First-principles data

Formula	Symmetry	Case	Method	Remark	Substitution energy [eV]
InGa5N2As4	Pm	Bi substituting for As (site 3 of 4), 1 in 8	BEEF-vdW	doubtful: it includes the strain energy of another functional's geometry	1.3
Y3Zn9Al2	#12	lead at the aluminum position (Pb_{Al}), site fraction 1/4	r2SCAN meta-GGA	-	0.7
SrAu2Ge2	#67	arsenic at the germanium position (As_{Ge}) (4-fold site), site fraction 1/12	r2SCAN meta-GGA	doubtful	-0.1
TiNb2Si2	#127	aluminum at the silicon position (Al_{Si}), site fraction 1/12	rev-vdW-DF2	doubtful: it includes the strain energy of another functional's geometry	0.9
NbSe2	#194	bismuth at the selenium position (Bi_{Se}) (site 2 of 2), site fraction 1/32	r²SCAN+D3(BJ)-ATM+SOC	doubtful: the cells may differ in a second way, such as a distortion that only some of them made, so their differences needn't come from the stated change	2.0
BeCdGe2P4	I-4	Hg substituting for Cd, 1 in 5	HSE06 hybrid DFT	-	0.5
Ir5ZnAl4	#123	germanium at the aluminum position (Ge_{Al}) (8-fold site), site fraction 1/16	r²SCAN+SOC	doubtful: it includes the strain energy of another functional's geometry	2.6
Ba2CuGa3Al4	C222	Si substituting for Ga (5-fold site), 1 in 9	r²SCAN+SOC	doubtful: it includes the strain energy of another functional's geometry	0.3
hexagonal YInO3	#185	vanadium at the indium position, site fraction 1/6	DFT (PBEsol)	-	-1.0
Al6P2AsSb3	#156	selenium at the antimony position (Se_{Sb}) (site 1 of 3), site fraction 1/12	SOGGA	doubtful	-0.8
ordered InP0.5As0.5	#8	iron at the indium position (Fe_{In}) (site 1 of 8), site fraction 1/16	r2SCAN meta-GGA	-	1.4
MoIr3	P63/mmc	Fe substituting for Ir, 1 in 18	r2SCAN meta-GGA	-	0.5
Zn2SiO4-II	-	chromium at the silicon position (Cr_{Si}), site fraction 1/4	r²SCAN+rVV10	-	3.4
ordered In0.2Al0.8P0.6Sb0.4	#160	cadmium at the indium position (Cd_{In}), site fraction 1/4	HSE06 hybrid DFT	-	0.7
La4AgZn3	#123	palladium at the silver position (Pd_{Ag}), site fraction 1/4	r²SCAN+D3(BJ)-ATM+SOC	doubtful: it includes the strain energy of another functional's geometry	-1.0
SrSnO3	#74	barium at the strontium position (Ba_{Sr}), site fraction 1/6	optB88-vdW	doubtful: it includes the strain energy of another functional's geometry	0.2
Mg2Pt6B	#225	cadmium at the magnesium position (Cd_{Mg}), site fraction 1/8	optPBE-vdW	doubtful: it includes the strain energy of another functional's geometry	1.6
Mn5Si3-type Nb5Si3	-	bismuth at the silicon position (Bi_{Si}), site fraction 1/12	r²SCAN+SOC	doubtful: it includes the strain energy of another functional's geometry	3.0
RhNi2Al3	P4/mmm	Ag substituting for Ni, 1 in 8	optB88-vdW	doubtful: it includes the strain energy of another functional's geometry	1.6
Hf3ZrTiN5	R3m	S substituting for N (site 2 of 5), 1 in 20	PET-OMat-S (machine-learned potential)	-	3.0
Al4PAs3	P3m1	S substituting for As (site 2 of 3), 1 in 12	DFT (PBEsol)	-	0.1
ordered Ta0.5Nb0.5NiAl2	#8	tin at the tantalum position (Sn_{Ta}), site fraction 1/4	HSE06 hybrid DFT	-	0.2
Ti4SnTe8	R-3m	Sb substituting for Te (4-fold site), 1 in 16	rVV10	doubtful: it includes the strain energy of another functional's geometry	0.6
CsCu4S3	#123	manganese at the copper position (Mn_{Cu}), site fraction 1/16	PET-OMat-S (machine-learned potential)	-	-0.8
GeSe2	I-42d	Bi substituting for Ge, 1 in 16	r²SCAN+D3(BJ)	-	1.3
TiWCo3Al3	#115	manganese at the tungsten position (Mn_{W}), site fraction 1/4	MACE-MPA-0 (machine-learned potential)	-	-0.7
V2CS	#166	phosphorus at the sulfur position (P_{S}), site fraction 1/7	DFT (PBEsol)	-	0.6
ordered In0.375Ga0.625As0.875Sb0.125	#1	aluminum at the gallium position (Al_{Ga}) (site 2 of 5), site fraction 1/10	r2SCAN meta-GGA	-	-0.3
BiRu2AlO6	#146	germanium at the aluminum position (Ge_{Al}), site fraction 1/4	MS0	doubtful: it includes the strain energy of another functional's geometry	3.6
Pb4Cd3SeTe6	#2	gallium at the cadmium position (Ga_{Cd}) (site 2 of 2), site fraction 1/6	DFT (PBEsol)	-	0.4
Ca2RhAl3	#166	strontium at the calcium position (Sr_{Ca}), site fraction 1/8	r²SCAN+SOC	-	0.6